{"compound": "LiSc2TaO6", "space_group": "R3", "method": "G0W0+BSE", "binding energy of the lowest direct exciton [eV]": 1.135, "energy of the lowest bright exciton [eV]": 5.296, "refractive index at 589 nm with excitons": 2.111}
{"compound": "Cs2AgBiCl6 double perovskite", "space_group": "Fm-3m", "method": "G0W0+BSE", "binding energy of the lowest direct exciton [eV]": 0.828, "refractive index at 589 nm with excitons": 1.996}
{"compound": "SrPbMo2O8", "space_group": "I-4", "method": "HSE06+BSE", "remark": "doubtful: the k-points may have missed a band edge, or a crossing of bands", "binding energy of the lowest direct exciton [eV]": 1.161}
{"compound": "pyrochlore Lu₂Pt₂O₇", "method": "HSE06+BSE", "remark": "doubtful", "binding energy of the lowest direct exciton [eV]": 0.986}
{"compound": "vaterite CaCO₃ (Ama2 model)", "method": "HSE06+BSE", "binding energy of the lowest direct exciton [eV]": 2.986, "energy of the lowest bright exciton [eV]": 5.715, "refractive index at 589 nm with excitons": 1.729, "measured": "CaCO3 (calcite): refractive index 1.658 (at 589 nm, one index of a birefringent crystal)"}
{"compound": "Na₂CdCl₄", "space_group": "Cmmm", "method": "HSE06+BSE", "binding energy of the lowest direct exciton [eV]": 1.181, "refractive index at 589 nm with excitons": 1.831}
{"compound": "α-KBH₄", "space_group": "F4̄3m", "method": "HSE06+BSE", "binding energy of the lowest direct exciton [eV]": 1.540, "energy of the lowest bright exciton [eV]": 6.311, "refractive index at 589 nm with excitons": 1.684, "measured": "refractive index 1.494 (cubic, at 589 nm)"}
{"compound": "CSe₂", "space_group": "P4₂/mnm", "system": "P41212 before optimization", "method": "evGW0+BSE", "binding energy of the lowest direct exciton [eV]": 2.240, "refractive index at 589 nm with excitons": 1.845}
{"compound": "Nb₂O₅", "space_group": "P1̄", "method": "G0W0+BSE", "binding energy of the lowest direct exciton [eV]": 0.673, "energy of the lowest bright exciton [eV]": 4.313, "refractive index at 589 nm with excitons": 2.264, "measured": "Nb2O5 (B, C2/c): refractive index 2.64 (at 632.8 nm)"}
{"compound": "Cs₂RbLaF₆", "space_group": "Fm3̄m", "method": "HSE06+BSE", "remark": "doubtful", "binding energy of the lowest direct exciton [eV]": 1.985, "energy of the lowest bright exciton [eV]": 6.457, "refractive index at 589 nm with excitons": 1.500}
{"compound": "wurtzite BeO", "system": "-1% [112̄0] uniaxial strain", "method": "HSE06+BSE", "binding energy of the lowest direct exciton [eV]": 0.660, "energy of the lowest bright exciton [eV]": 8.928, "refractive index at 589 nm with excitons": 1.792, "measured": "unstrained BeO (bromellite, P63mc): refractive index 1.728 (single crystal, birefringent); unstrained BeO (wurtzite, P63mc): exciton binding energy 175 meV"}
{"compound": "MgB₂SiO₆", "space_group": "R3̄", "method": "HSE06+BSE", "binding energy of the lowest direct exciton [eV]": 1.150, "energy of the lowest bright exciton [eV]": 7.199, "refractive index at 589 nm with excitons": 1.792}
{"compound": "ordered K₀.₅Li₀.₅NbO₃", "space_group": "R3", "method": "HSE06+BSE", "binding energy of the lowest direct exciton [eV]": 1.414, "energy of the lowest bright exciton [eV]": 4.250, "refractive index at 589 nm with excitons": 2.046}
{"compound": "Si₂S₃O", "space_group": "C2", "system": "+3% equibiaxial strain in (010)", "method": "HSE06+BSE", "binding energy of the lowest direct exciton [eV]": 0.594, "energy of the lowest bright exciton [eV]": 3.870, "refractive index at 589 nm with excitons": 2.261}
{"compound": "alpha-V₂O₅", "space_group": "Pmmn", "method": "HSE06+BSE", "binding energy of the lowest direct exciton [eV]": 1.320, "energy of the lowest bright exciton [eV]": 2.974}
{"compound": "cubic BaF2", "space_group": "Fm-3m", "system": "-1.6% biaxial strain in the (110) plane", "method": "G0W0+BSE", "binding energy of the lowest direct exciton [eV]": 1.239, "energy of the lowest bright exciton [eV]": 8.716, "refractive index at 589 nm with excitons": 1.584, "measured": "unstrained BaF2 (Fm-3m): refractive index 1.4 (approximate)"}
{"compound": "Li₅HCl₄", "space_group": "I4/mmm", "system": "uniaxial ε_[110] = +2%, ε⊥ = 0", "method": "HSE06+BSE", "binding energy of the lowest direct exciton [eV]": 1.150, "energy of the lowest bright exciton [eV]": 4.677, "refractive index at 589 nm with excitons": 1.904}
{"compound": "LiScO2", "space_group": "I-42d", "method": "HSE06+BSE", "binding energy of the lowest direct exciton [eV]": 1.113, "energy of the lowest bright exciton [eV]": 5.409, "refractive index at 589 nm with excitons": 1.925}
{"compound": "Kr", "space_group": "Im3̄m", "system": "at p = 1.5 GPa", "method": "HSE06+BSE", "binding energy of the lowest direct exciton [eV]": 1.361, "energy of the lowest bright exciton [eV]": 7.421, "refractive index at 589 nm with excitons": 1.597, "measured": "Kr (solid, Fm-3m) at ambient pressure: exciton binding energy 1.5 eV (Frenkel exciton, gap minus lowest exciton energy), refractive index 1.367 (at 589 nm, 67 K)"}
{"compound": "Ta2O5", "space_group": "C2/m", "system": "-0.75% biaxial strain in the (010) plane", "method": "HSE06+BSE", "binding energy of the lowest direct exciton [eV]": 0.755, "energy of the lowest bright exciton [eV]": 4.116, "refractive index at 589 nm with excitons": 2.073, "measured": "unstrained Ta2O5 (phase not stated): refractive index 2.24 (single crystal, at 514.5 nm)"}
{"compound": "K₂SnF₆", "space_group": "P3̄1m", "method": "HSE06+BSE", "binding energy of the lowest direct exciton [eV]": 3.151, "energy of the lowest bright exciton [eV]": 5.340, "refractive index at 589 nm with excitons": 1.458}
{"compound": "RbSnInBr₄Cl₂", "space_group": "C2", "method": "HSE06+BSE", "binding energy of the lowest direct exciton [eV]": 1.197}
{"compound": "C₂Br₄S₂", "space_group": "P2₁/c", "method": "G0W0+BSE", "binding energy of the lowest direct exciton [eV]": 1.250, "refractive index at 589 nm with excitons": 2.132}
{"compound": "SrSbPO₆", "space_group": "P312", "system": "at the lattice parameters of SrSbAsO₆", "method": "HSE06+BSE", "binding energy of the lowest direct exciton [eV]": 0.885, "refractive index at 589 nm with excitons": 1.885}
{"compound": "KAs₄N₃O₆", "space_group": "P6/mmm", "method": "HSE06+BSE", "binding energy of the lowest direct exciton [eV]": 1.294, "reflectance at 589 nm [%]": 11.36, "refractive index at 589 nm": 2.017}
{"compound": "Na₂SiSe₃", "space_group": "Cmc2₁", "system": "+1% equibiaxial strain in (001)", "method": "HSE06+BSE", "binding energy of the lowest direct exciton [eV]": 0.825}
{"compound": "Al₆TeO₁₂", "space_group": "R3̄", "method": "HSE06+BSE", "binding energy of the lowest direct exciton [eV]": 1.306, "energy of the lowest bright exciton [eV]": 4.802, "refractive index at 589 nm with excitons": 1.864}
{"compound": "antifluorite Li₂O", "method": "HSE06+BSE", "binding energy of the lowest direct exciton [eV]": 0.968, "energy of the lowest bright exciton [eV]": 6.109, "refractive index at 589 nm with excitons": 1.829, "measured": "refractive index 1.644 (cubic, at 589 nm, 298 K)"}
{"compound": "HgN₄H₈Cl₂", "space_group": "C2/m", "system": "at the lattice parameters of ZnN₄H₈Cl₂", "method": "HSE06+BSE", "binding energy of the lowest direct exciton [eV]": 0.696, "reflectance at 589 nm [%]": 10.53, "refractive index at 589 nm": 1.961}
{"compound": "S", "space_group": "P3221", "system": "+0.75% uniaxial strain along [0001]", "method": "HSE06+BSE", "binding energy of the lowest direct exciton [eV]": 0.787, "energy of the lowest bright exciton [eV]": 2.949, "refractive index at 589 nm with excitons": 2.629, "measured": "unstrained S (Fddd): refractive index 2.038 (native sulphur)"}
{"compound": "Sc3AlIn2F14", "space_group": "Imm2", "method": "HSE06+BSE", "binding energy of the lowest direct exciton [eV]": 1.058, "reflectance at 589 nm [%]": 8.292, "refractive index at 589 nm": 1.809}
{"compound": "Tl2SeCl4Br2", "space_group": "I4/mmm", "method": "HSE06+BSE", "binding energy of the lowest direct exciton [eV]": 0.835, "energy of the lowest bright exciton [eV]": 2.662}